Computed values

compound; symmetry; functional; result
double perovskite Ba₂CdWO₆; -; DFT (PBE); "volume of the conventional unit cell 606.9 Å³; number of formula units Z 4"
monoclinic lanthanum zirconium oxide (La₂Zr₂O₇); C2/m; DFT (r2SCAN); "unit cell volume 400.6 Å³; number of formula units Z 2"
orthorhombic K₂RhAs₂; Cmcm; DFT (PBEsol); unit cell volume (20 atoms) 526.8 Å³
tetragonal CaPdBi₂; P4/nmm; r²SCAN+rVV10; "unit cell volume 205.9 Å³; number of formula units Z 2"
orthorhombic VIrB; Pnma; DFT (PBEsol); "conventional cell volume 133.2 Å³; number of atoms in the cell 12"
cubic tricopper silicide (Cu₃Si); Fm-3m; PET-OMat-S (machine-learned potential); "volume of the unit cell 192.7 Å³; number of atoms in the cell 16"
ZnFe2Cl8; C2/m; r²SCAN+U+rVV10; "volume of the unit cell 492.1 Å³; number of formula units Z 2"
monoclinic GeSiO₄; Cc; PBE+U; "unit cell volume 869.2 Å³; number of formula units Z 8"